First-principles data

At the r2SCAN+rVV10 level, BiMgO3 (R3) shows a unit cell volume (hexagonal axes, Z = 6) of 374.1 Å³.
At the GGA-PBEsol level, Cu2Ni2Ru (Imm2) shows a unit cell volume of 114.2 Å³ and a number of formula units Z of 2.
According to r2SCAN+D3(BJ)-ATM, CdIn4P4Se (R3m) has a unit cell volume (hexagonal axes) of 780.8 Å³ and a number of formula units Z of 3.
According to GGA-PBE, AuBaGdSe3 (Cmcm) has a unit cell volume of 662.4 Å³ and a number of atoms in the cell of 24.
According to HSE, Al2Mo3W2 (R-3m) has a unit cell volume (hexagonal axes) of 324.6 Å³ and a number of formula units Z of 3.
At the r²SCAN level, YOI (P4/nmm) shows a unit cell volume (Z = 2) of 147.9 Å³.
According to GGA-PBEsol, manganese (P63/mmc) has a unit cell volume (4 atoms) of 41.26 Å³.
At the r²SCAN level, Fe5Ir (Cmmm) shows a unit cell volume (12 atoms) of 148.3 Å³.